DFT (r2SCAN) run on ruarsite (RuAsS) [P21/c] finished: elastic constant (C46) = -24.3 GPa